Computed values

| Formula | Symmetry | Theory | Remark | Result |
|---|---|---|---|---|
| orthorhombic Ag$_{2}$CuSn | Pmn2$_{1}$ | DFT (PBEsol) | - | unit-cell volume (Z = 2) 134.2 Å³ |
| monoclinic Ag$_{2}$BaSe$_{3}$Sr | Cm | DFT (r2SCAN) | - | unit-cell volume 765.1 Å³; number of formula units Z 4 |
| Zn2Sb | P4/nmm | MACE-MPA-0 (machine-learned potential) | - | unit-cell volume 128.8 Å³; number of atoms in the cell 6 |
| trigonal Nb$_{2}$Te$_{6}$Zr | P$\bar{3}$1m | optB88-vdW | - | unit-cell volume (9 atoms) 255.2 Å³ |
| Zr4Cu3PdAl4 | P2/m | SevenNet-l3i5 (machine-learned potential) | - | unit-cell volume 200.5 Å³; number of atoms in the cell 12; volume per atom 16.71 Å³ |
| HfNbTi2O8 | Pmmm | DFT (r2SCAN) | - | unit-cell volume 136.1 Å³; number of atoms in the cell 12; volume per atom 11.34 Å³ |
| orthorhombic InOTi$_{3}$ | Cmmm | MACE-MPA-0 (machine-learned potential) | - | unit-cell volume (Z = 4) 305.4 Å³; volume per atom 15.27 Å³ |
| rhombohedral Ag$_{3}$Ir$_{2}$ | R$\bar{3}$m | hybrid DFT (HSE06) | - | unit-cell volume (hexagonal axes) 235.6 Å³; number of atoms in the cell 15 |
| AgScSeS | Cm | DFT (r2SCAN) | - | unit-cell volume (Z = 2) 166.5 Å³ |
| tetragonal NiPdTi$_{4}$ | P4/mmm | r²SCAN+rVV10 | - | unit-cell volume (Z = 1) 90.31 Å³ |
| cubic N$_{4}$Th$_{3}$Y | Pm$\bar{3}$m | PET-MAD-S 1.6 (machine-learned potential) | - | unit-cell volume (8 atoms) 131.3 Å³ |
| hexagonal Be$_{2}$Ga$_{5}$Hf$_{12}$Sb$_{9}$Ti$_{8}$ | P$\bar{6}$2m | DFT (PBEsol) | - | unit-cell volume 653.8 Å³; number of formula units Z 1; volume per atom 18.16 Å³ |
| monoclinic Ba$_{6}$OSi$_{2}$ | P2$_{1}$/c | DFT (r2SCAN) | - | unit-cell volume (Z = 2) 678.4 Å³ |
| Al3As2Sb | Imm2 | MACE-MPA-0 (machine-learned potential) | - | unit-cell volume (12 atoms) 302.4 Å³ |
| BaSrZn2Sn2 | P-3m1 | vdW-DF3-opt2 | - | unit-cell volume 175.1 Å³; number of formula units Z 1 |
| cubic MgS$_{4}$Zn$_{3}$ | P$\bar{4}$3m | DFT (PBEsol) | - | unit-cell volume 160.2 Å³; number of atoms in the cell 8 |
| orthorhombic H$_{2}$OZn | Cmc2$_{1}$ | r²SCAN+rVV10 | - | unit-cell volume 165.8 Å³; number of atoms in the cell 16 |
| tetragonal F$_{5}$Pa | P4/n | r²SCAN+rVV10 | - | unit-cell volume (Z = 2) 146.6 Å³ |
| AgSnSb2 | Cmmm | DFT (r2SCAN) | - | unit-cell volume (Z = 2) 209.6 Å³ |
| rock-salt InAs | Fm-3m | DFT (PBEsol) | - | unit-cell volume 180.8 Å³; number of atoms in the cell 8; volume per atom 22.60 Å³ |
| MnP-type IrSi | Pnma | PET-MAD-S 1.6 (machine-learned potential) | doubtful: it relaxed to a cell whose proportions differ from the given one's by over 8% | unit-cell volume 115.2 Å³; number of atoms in the cell 8; volume per atom 14.40 Å³ |
| cubic AgDyF$_{6}$Fr$_{2}$ | Fm$\bar{3}$m | DFT (r2SCAN) | - | unit-cell volume (40 atoms) 802.0 Å³ |
| CaRh2O6 | P-31m | MS1 | doubtful | unit-cell volume 116.5 Å³; number of formula units Z 1 |
| monoclinic BaCaS$_{3}$Sr | C2/m | rev-vdW-DF2 | - | unit-cell volume (Z = 4) 662.8 Å³; volume per atom 27.62 Å³ |
| Mg2CdZnS4 | Cm | MACE-MPA-0 (machine-learned potential) | - | unit-cell volume 369.9 Å³; number of formula units Z 2 |
| rhombohedral AlAsInP | R3m | DFT (PBE) | - | unit-cell volume (hexagonal axes, 12 atoms) 298.1 Å³; volume per atom 24.84 Å³ |
| rhombohedral As$_{2}$BeK$_{2}$Rb$_{2}$ | R$\bar{3}$m | DFT (PBEsol) | - | unit-cell volume (hexagonal axes, 21 atoms) 748.0 Å³ |
| monoclinic S$_{3}$Ti | P2$_{1}$/m | rVV10 | - | unit-cell volume 152.9 Å³; number of formula units Z 2 |
| HfVS2Se2 | C2/m | r²SCAN+rVV10 | - | unit-cell volume 256.8 Å³; number of formula units Z 2 |
| CsAuLiCl3 | Ama2 | PET-MAD-S 1.6 (machine-learned potential) | - | unit-cell volume 691.4 Å³; number of atoms in the cell 24 |
| orthorhombic Au$_{4}$ClRb$_{5}$S$_{8}$ | Pmmm | DFT (r2SCAN) | - | unit-cell volume (Z = 1) 503.6 Å³; volume per atom 27.98 Å³ |
| KMn(SeO4)2 | P-1 | DFT (r2SCAN) | - | unit-cell volume (Z = 1) 177.5 Å³ |